- LiMoOsIn (F-43m): DFT-PBEsol Poisson's ratio (Hill) 0.355, longitudinal sound velocity vl (polycrystalline) 4.858 km/s, shear sound speed (polycrystalline) 2.305 km/s, Debye characteristic temperature from elastic data 313.2 K